DFT results

Sr3Pd4Al7 (C2/m) | r2SCAN | shear modulus 38.9 GPa | Young's modulus 96.4 GPa | Poisson coefficient 0.24 | calculated density 4.91 g/cm3 | inverse volume compressibility 57.8 GPa | elastic anisotropy (universal index) 0.55
HgN3 (P21/c, monoclinic) | r²SCAN+rVV10 | shear modulus 11 GPa | Young's modulus 30 GPa
ScTaFe2 (Fm-3m, cubic) | r2SCAN | shear modulus 82.3 GPa | Young's modulus 200 GPa | Poisson coefficient 0.21 | calculated density 9.71 g/cm3 | inverse volume compressibility 116 GPa | elastic anisotropy (universal index) 0.26
GeS2 (Fd-3m) | r²SCAN+rVV10 | shear modulus 41 GPa | Young's modulus 102 GPa; vs expt.: GeS2 (amorphous): shear modulus 6.06 GPa (glass, listed for glass transition range), Young's modulus 20 GPa